DFT results

r²SCAN gives AlBa3Sb2O9 [P-3m1] a formation energy relative to the convex hull of 55 meV/atom, an energy of cohesion of 5.20 eV atom⁻¹, a DOS at the Fermi level of 0.06 per eV per atom, an unrenormalised electronic heat capacity coefficient of 2.1 mJ/(mol K²), a calculated density of 6.78 g cm⁻³ and a formation energy with SOC of -2.507 eV atom⁻¹.

r²SCAN gives PdNbSi [P21/m] a formation energy relative to the convex hull of 34 meV/atom, an energy of cohesion of 5.75 eV atom⁻¹, a DOS at the Fermi level of 0.50 per eV per atom, an unrenormalised electronic heat capacity coefficient of 3.51 mJ/(mol K²) and a calculated density of 8.32 g cm⁻³.

r²SCAN predicts that RhTi3P2 [P-4m2] has a formation energy relative to the convex hull of 73 meV/atom, an energy of cohesion of 5.52 eV atom⁻¹, a DOS at the Fermi level of 0.74 per eV per atom, an unrenormalised electronic heat capacity coefficient of 10.50 mJ/(mol K²) and a calculated density of 5.95 g cm⁻³.

r²SCAN gives Y6P2TeS3 [C2/m] a formation energy relative to the convex hull of 49 meV/atom, an energy of cohesion of 5.59 eV atom⁻¹, a DOS at the Fermi level of 0.31 per eV per atom, an unrenormalised electronic heat capacity coefficient of 8.9 mJ/(mol K²), a calculated density of 4.90 g cm⁻³ and a formation energy with SOC of -2.033 eV atom⁻¹.

r2SCAN+rVV10 gives Zn2Ba3Sb4 [C2/m] a formation energy relative to the convex hull of 10 meV/atom, an energy of cohesion of 3.28 eV atom⁻¹, a DOS at the Fermi level of 0.10 per eV per atom, an unrenormalised electronic heat capacity coefficient of 2.16 mJ/(mol K²), a calculated density of 5.75 g cm⁻³ and a formation energy with SOC of -0.927 eV atom⁻¹.

r²SCAN predicts that InLa4C [Cmcm] has a formation energy relative to the convex hull of 82 meV/atom, an energy of cohesion of 4.62 eV atom⁻¹, a DOS at the Fermi level of 0.78 per eV per atom, an unrenormalised electronic heat capacity coefficient of 10.98 mJ/(mol K²) and a calculated density of 6.14 g cm⁻³.

r²SCAN gives YAg3 [Pm-3n] a formation energy relative to the convex hull of 29 meV/atom, an energy of cohesion of 3.41 eV atom⁻¹, a DOS at the Fermi level of 0.05 per eV per atom, an unrenormalised electronic heat capacity coefficient of 0.48 mJ/(mol K²) and a calculated density of 8.56 g cm⁻³.

r²SCAN predicts that EuAg5 [P6/mmm] has a formation energy relative to the convex hull of 0.0 meV/atom, an energy of cohesion of 2.92 eV atom⁻¹, a DOS at the Fermi level of 0.48 per eV per atom, an unrenormalised electronic heat capacity coefficient of 6.78 mJ/(mol K²) and a calculated density of 9.02 g cm⁻³.

r²SCAN predicts that Al2Pd8Ti [Immm] has a formation energy relative to the convex hull of 44 meV/atom, an energy of cohesion of 4.72 eV atom⁻¹, a DOS at the Fermi level of 0.42 per eV per atom, an unrenormalised electronic heat capacity coefficient of 10.8 mJ/(mol K²) and a calculated density of 9.62 g cm⁻³.

r²SCAN gives Sc4Ir3Ag [R-3m] a formation energy relative to the convex hull of 18 meV/atom, an energy of cohesion of 5.96 eV atom⁻¹, a DOS at the Fermi level of 0.53 per eV per atom, an unrenormalised electronic heat capacity coefficient of 10.00 mJ/(mol K²), a calculated density of 10.4 g cm⁻³ and a formation energy with SOC of -0.900 eV atom⁻¹.

r²SCAN gives AuLaSi [I-4m2] a formation energy relative to the convex hull of 39 meV/atom, an energy of cohesion of 4.91 eV atom⁻¹, a DOS at the Fermi level of 0.55 per eV per atom, an unrenormalised electronic heat capacity coefficient of 3.87 mJ/(mol K²), a calculated density of 8.59 g cm⁻³ and a formation energy with SOC of -0.929 eV atom⁻¹.

r²SCAN predicts that Al2Ni9Co [P-1] has a formation energy relative to the convex hull of 78 meV/atom, an energy of cohesion of 4.69 eV atom⁻¹, a DOS at the Fermi level of 0.90 per eV per atom, an unrenormalised electronic heat capacity coefficient of 25.6 mJ/(mol K²) and a calculated density of 8.15 g cm⁻³.

r²SCAN gives RuCeB2 [Pnma] a formation energy relative to the convex hull of 0.0 meV/atom, an energy of cohesion of 6.28 eV atom⁻¹, a DOS at the Fermi level of 0.21 per eV per atom, an unrenormalised electronic heat capacity coefficient of 2.00 mJ/(mol K²) and a calculated density of 8.52 g cm⁻³.

r²SCAN predicts that In3Zn4AgBa2 [P-4m2] has a formation energy relative to the convex hull of 69 meV/atom, an energy of cohesion of 2.34 eV atom⁻¹, a DOS at the Fermi level of 0.39 per eV per atom, an unrenormalised electronic heat capacity coefficient of 9.1 mJ/(mol K²) and a calculated density of 6.56 g cm⁻³.

r²SCAN predicts that PdZrSb [Pnma] has a formation energy relative to the convex hull of 29 meV/atom, an energy of cohesion of 4.92 eV atom⁻¹, a DOS at the Fermi level of 0.41 per eV per atom, an unrenormalised electronic heat capacity coefficient of 2.88 mJ/(mol K²), a calculated density of 8.97 g cm⁻³ and a formation energy with SOC of -0.799 eV atom⁻¹.

r²SCAN gives Pd14Y2B5 [I41/amd] a formation energy relative to the convex hull of 51 meV/atom, an energy of cohesion of 5.07 eV atom⁻¹, a DOS at the Fermi level of 0.33 per eV per atom, an unrenormalised electronic heat capacity coefficient of 16.2 mJ/(mol K²) and a calculated density of 9.89 g cm⁻³.

r²SCAN gives uranium diarsenide (UAs2) [Pnma] a formation energy relative to the convex hull of 40 meV/atom, an energy of cohesion of 4.58 eV atom⁻¹, a DOS at the Fermi level of 0.36 per eV per atom, an unrenormalised electronic heat capacity coefficient of 2.55 mJ/(mol K²), a calculated density of 9.69 g cm⁻³ and a formation energy with SOC of -0.861 eV atom⁻¹. In experiments on UAs2 (P4/nmm), the Sommerfeld coefficient is 5.7 mJ/(mol K²) (powder, adiabatic calorimetry) and the formation enthalpy is -251 kJ/mol (298 K).

r²SCAN predicts that Sc2Pt4Al3 [Cmce] has a formation energy relative to the convex hull of 31 meV/atom, an energy of cohesion of 5.82 eV atom⁻¹, a DOS at the Fermi level of 0.41 per eV per atom, an unrenormalised electronic heat capacity coefficient of 8.64 mJ/(mol K²), a calculated density of 10.62 g cm⁻³ and a formation energy with SOC of -1.190 eV atom⁻¹.

r²SCAN gives Nb3V8W [P3m1] a formation energy relative to the convex hull of 7 meV/atom, an energy of cohesion of 5.45 eV atom⁻¹, a DOS at the Fermi level of 0.61 per eV per atom, an unrenormalised electronic heat capacity coefficient of 17.3 mJ/(mol K²), a calculated density of 8.13 g cm⁻³ and a formation energy with SOC of -0.062 eV atom⁻¹.

r²SCAN predicts that Fe8TaZr3 [R3m] has a formation energy relative to the convex hull of 16 meV/atom, an energy of cohesion of 5.35 eV atom⁻¹, a DOS at the Fermi level of 0.62 per eV per atom, an unrenormalised electronic heat capacity coefficient of 17.4 mJ/(mol K²), a calculated density of 8.59 g cm⁻³ and a formation energy with SOC of -0.156 eV atom⁻¹.

r²SCAN gives Hf3GeP2 [Immm] a formation energy relative to the convex hull of 44 meV/atom, an energy of cohesion of 6.10 eV atom⁻¹, a DOS at the Fermi level of 0.34 per eV per atom, an unrenormalised electronic heat capacity coefficient of 4.86 mJ/(mol K²), a calculated density of 10.04 g cm⁻³ and a formation energy with SOC of -1.141 eV atom⁻¹.

r²SCAN gives Pt6PdCr2 [C2/m] a formation energy relative to the convex hull of 40 meV/atom, an energy of cohesion of 5.28 eV atom⁻¹, a DOS at the Fermi level of 1.14 per eV per atom, an unrenormalised electronic heat capacity coefficient of 24.21 mJ/(mol K²), a calculated density of 17.17 g cm⁻³ and a formation energy with SOC of -0.250 eV atom⁻¹.

r²SCAN gives La5Ga2 [C2/c] a formation energy relative to the convex hull of 44 meV/atom, an energy of cohesion of 4.01 eV atom⁻¹, a DOS at the Fermi level of 0.87 per eV per atom, an unrenormalised electronic heat capacity coefficient of 14.42 mJ/(mol K²) and a calculated density of 5.96 g cm⁻³.

r²SCAN gives NiZr4 [C2/m] a formation energy relative to the convex hull of 93 meV/atom, an energy of cohesion of 5.57 eV atom⁻¹, a DOS at the Fermi level of 1.04 per eV per atom, an unrenormalised electronic heat capacity coefficient of 12.25 mJ/(mol K²) and a calculated density of 6.89 g cm⁻³.